First-principles data

Ca7Ti2B metallic glass
functional: r²SCAN
remark: a learned potential made the glass
density ρ: 1.867 g cm⁻³
CN_avg: 11.9
average bond length: 3.571 Å
formation energy per atom (E_form): 0.102 eV/atom

MgCdZn4S6 (space group #25)
functional: PBEsol
mean atomic volume: 20.6 Å3/atom

C6H8N2O4S (space group #11)
functional: r2SCAN+D4
calculated direct band gap: 3.857 eV

W2Pt2AlCu (space group P21/m), -3% biaxial strain in the (001) plane
functional: PET-OMAD-S (machine-learned potential)
E(ε) − E(0): 29.49 meV/atom
mean biaxial stress (tension positive): -11.90 GPa

RbAu5(11-21) (space group #191), outermost layer RbAu4, subsurface Au
functional: r²SCAN
work function Φ: 3.87 eV

Fe2Ir (space group #63)
functional: r²SCAN
C44: 60.2 GPa
C55: 142 GPa
C66: 132 GPa

Na2NiSe2 (space group #36)
functional: r²SCAN
Bader partial charge averaged over Na sites: 0.85 e
Bader partial charge averaged over Ni sites: 0.26 e
Bader partial charge averaged over Se sites: -0.98 e

LaCl2I (space group P21/m)
functional: PBEsol
enthalpy of formation: -2.27 eV/atom

YPt3Ga4 (space group P4/mmm)
functional: r²SCAN
remark: metallic, and in good metals electrons carry most of the heat
ratio of bulk to shear moduli (K/G): 5.74
longitudinal wave velocity: 3.90 km s⁻¹
transverse elastic wave velocity v_t: 1.47 km s⁻¹
Debye velocity: 1.66 km s⁻¹
θ_D: 188 K
theoretical minimum κ_L: 0.55 W/(m K)

MnB4, (010)-oriented film, about 11 Å thick, with Ga for the outermost B
functional: HSE06
calculated bandgap energy: 0.00 eV

CuMnAsS4 (space group #74)
functional: r²SCAN
electric field gradient V_zz at Cu: 0.44 ×10²¹ V/m²
electric field gradient asymmetry η at the copper nucleus: 0.22
Cu quadrupolar coupling constant C_Q (absolute value): 2.36 MHz
highest nuclear quadrupole resonance frequency of copper: 1.19 MHz
electric field gradient V_zz at Mn: -0.38 ×10²¹ V/m²
electric field gradient asymmetry η at the manganese nucleus: 0.33

Zr2Ni2InBi (space group #122)
functional: HSE06 + spin-orbit coupling
intrinsic conductivity per unit relaxation time (σ/τ) at T = 300 K: 0.00027 ×10¹⁸ per Ω m s
intrinsic conductivity per unit relaxation time (σ/τ) at T = 600 K: 0.10 ×10¹⁸ per Ω m s
intrinsic conductivity per unit relaxation time (σ/τ) at T = 900 K: 0.94 ×10¹⁸ per Ω m s

Mg4HfTa3N8 (space group #166)
functional: r²SCAN
density of states at the Fermi level with spin-orbit coupling: 0.22 per eV per atom
cohesive energy with SOC: 5.96 eV/atom

Rh2PdCu9 (space group P4/mmm)
functional: r²SCAN
mean atomic volume: 12.2 Å3/atom

layered double perovskite Cs4CdSb2Cl12
functional: r2SCAN+rVV10
electron density-of-states effective mass: 1.1 m₀
effective density of states in the conduction band at 300 K: 2.9e+19 per cm³
CB1–CB2 separation: 0.97 eV
effective hole mass: 1.4 m₀
hole DOS mass m_dh: 4.1 m₀
effective density of states at the valence band edge at 300 K: 2.1e+20 per cm³

CdZnS2 (space group Pmc21), electrons
functional: r2SCAN + spin-orbit coupling
Seebeck coefficient at 900 K and a carrier concentration of 1e+18 cm⁻³: -421 μV/K
Seebeck coefficient at 900 K and a carrier concentration of 1e+19 cm⁻³: -230 μV/K
Seebeck coefficient at 900 K and a carrier concentration of 1e+20 cm⁻³: -83 μV/K